Calculated properties

PbSnPt6 (P4/mmm) | rSCAN (remark: doubtful: it includes the strain energy of another functional's geometry) | energy of mixing from Pt3Sn and Pt3Pb in the Pm-3m structure 1.173 meV/atom